DFT-PBEsol run on intermetallic YSc2Rh (Pnma) finished: magnetic moment = 0.00 μB per formula unit
DFT (LDA) run on MnGa2O4 (Fd-3m) finished: magnetic moment = 0.00 μB/formula unit
DFT (r2SCAN) run on intermetallic BaCuAg (P-6m2) finished: magnetic moment = 0.00 μB per formula unit
hybrid DFT (HSE06) run on lithium cadmium gallium oxide Li2CdGa2O5 (C222) finished: net magnetic moment per formula unit = 0.00 μB